Computed values

crystal; symmetry; method; result
PdNiAuZn; P4222; DFT-PBEsol; "unit cell volume 219.6 Å³; number of atoms in the cell 16"
ZnPd2Nb; No. 123; DFT-r2SCAN; "unit cell volume 60.00 Å³; number of atoms in the cell 4; volume per atom 15.00 Å³"
AlRhIrSc; No. 119; MACE-MPA-0 (machine-learned potential); "unit cell volume 121.4 Å³; number of atoms in the cell 8"
tantalum; No. 229; EAM (force field); "unit cell volume (2 atoms) 36.07 Å³; volume per atom 18.03 Å³"